{"formula": "Sr2SbI", "sg": "R-3m", "xc": "r²SCAN+rVV10", "electron mass (in the ab plane) [m_e]": 0.39, "electron mass (along c) [m_e]": 0.40}
{"formula": "C8H13BaCoNO10", "sg": "P-1", "xc": "r²SCAN+U+rVV10", "electron mass (at 11° from c) [m_e]": 7.1, "electron mass (at 18° from b) [m_e]": 19}